* Sr3YIn4 in P4/mmm: r2SCAN bulk resistivity times mean free path along the axis where the product is largest 23.5 ×10⁻¹⁶ Ω m²
* HfTaN in #129: PBEsol with spin–orbit coupling plasma frequency ω_p 5.0 eV, root-mean-square Fermi velocity 0.53 ×10⁶ m/s, density of states at the Fermi level for both spins 0.47 per eV per atom, total e–ph coupling constant 0.51, electron–phonon transport coupling constant λ_tr 0.61, phonon energy at which the cumulative transport electron-phonon coupling reaches half its total 17 meV
* Zr2Ir2InAl in P-6m2: PET-OMAD-S (machine-learned potential) elastic stiffness c44 20.28 GPa, ν_VRH 0.405, isotropic aggregate V_P 4.247 km/s, v_t (polycrystal) 1.695 km/s, elastic-constant Debye temperature T_D 220.8 K
* FeGe in #123: r2SCAN mass per unit volume 8.50 g/cm^3, energy relative to the most stable decomposition products 321 meV atom⁻¹, cohesive energy (E_coh) 4.00 eV per atom, total density of states (TDOS) at E_F 0.36 per eV per atom
* EuNi2P4 in #70, (111) face, outermost layer Eu, subsurface 2 P: r2SCAN outward relaxation of surface Eu atoms relative to the slab center -0.28 Å
* BeTe in F-43m, Be vacancy: r2SCAN with HSE06 band edges (remark: further charges may be stable) unpaired-electron count n_unp at a net charge of -1 1, unpaired-electron count n_unp at a net charge of -2 0.00
* LaRh(010) (Cmcm) grown on Sr2Ge(001) (Pnma): r2SCAN+rVV10 (remark: this method failed a lab check: work of separation) separation work 0.91 J m⁻²
* MgSe2O7 in P-1: r2SCAN incompressibility 29 GPa